Simulation summary

* triuranium silicide in I4/mcm, #140: PBE0 total spin moment per formula unit 0.0 μB
* Fe1 Se6 Sr2 W1 in Fm-3m, #225: DFT-r2SCAN (remark: another spin order may be lower) total spin moment per formula unit 3.99 μB
* Fe3 Nb1 Ni2 O24 P6 in R3, #146: r2SCAN+U (remark: the magnetic order is undecided) total spin moment per formula unit 1.00 μB
* Rh3 Ru3 Sc8 Si2 in Pm-3m, #221: DFT-r2SCAN total spin moment per formula unit 0.00 μB
* cubic lithium bismuthide in Fm-3m, #225: HSEsol total spin moment per formula unit 0.00 μB
* VPt8 in I4/mmm: DFT-r2SCAN total spin moment per formula unit 0.15 μB
* AgPo2I in P21/c: r2SCAN+rVV10 total spin moment per formula unit 0.00 μB
* Ga2 Mg1 Te4 in I-42m, #121: r2SCAN+rVV10 total spin moment per formula unit 0.00 μB
* B20 rhenium monosilicide: DFT-r2SCAN total spin moment per formula unit 0.00 μB
* Ac2PbSb in R-3m: DFT-r2SCAN total spin moment per formula unit 0.00 μB
* NaMnF4 in P21/c: r2SCAN+rVV10 (remark: the magnetic order is undecided) total spin moment per formula unit 4.00 μB
* Au1 K1 Tl1 in Pnma, #62: DFT-r2SCAN total spin moment per formula unit 0.00 μB
* Mn1 Zr5 in Cmmm, #65: DFT-r2SCAN total spin moment per formula unit 0.00 μB
* Fe3 Pd2 in I4/mmm, #139: DFT-r2SCAN total spin moment per formula unit 9.92 μB
* Cr1 F5 Tl2 in Cmcm, #63: PBE+U total spin moment per formula unit 0.00 μB
* Hf1 N8 V1 Zr6 in P2/m, #10: DFT-r2SCAN (remark: another spin order may be lower) total spin moment per formula unit 1.96 μB